DFT results

Ge$_2$SeS in R3m, no. 160 by r²SCAN+rVV10 → heat of formation -0.2 eV atom⁻¹
Pb$_2$Ag$_5$O$_6$ in P$\bar{3}$1m, no. 162 by r2SCAN → silver 4d occupation number per atom 9.8, normalized first moment of the occupied Ag 4d projected density of states about E$_F$ -3.95 eV, lead 6s occupation number per atom 1.1, normalized first moment of the occupied Pb 6s projected density of states about E$_F$ -8.26 eV, lead 6p occupation number per atom 0.9, normalized first moment of the occupied Pb 6p projected density of states about E$_F$ -5.27 eV